monoclinic K2Li4LaAcAs4 in No. 12 by PET-MAD-S 1.6 (machine-learned potential) => unit cell volume 604.8 Å³, number of formula units Z 2, volume per atom 25.20 Å³
cubic PbBi in No. 221 by rSCAN => unit cell volume (Z = 1) 62.96 Å³
tetragonal Mn2CoAu in No. 129 by r2SCAN => unit cell volume (8 atoms) 112.7 Å³, volume per atom 14.09 Å³
trigonal MgZnS2 in No. 156 by PBEsol => unit cell volume 83.46 Å³, number of formula units Z 1
Pb9Mn3O16 in P-4n2 by r2SCAN => unit cell volume 905.0 Å³, number of atoms in the cell 56
hexagonal BaCaBiH in No. 187 by r2SCAN => unit cell volume 118.3 Å³, number of atoms in the cell 4, volume per atom 29.56 Å³
trigonal Hf2ZrTiN4 in No. 156 by PBEsol => unit cell volume 88.05 Å³, number of formula units Z 1, volume per atom 11.01 Å³
triclinic C9H17CoN6 in No. 2 by r2SCAN+rVV10 => unit cell volume 577.5 Å³, number of formula units Z 2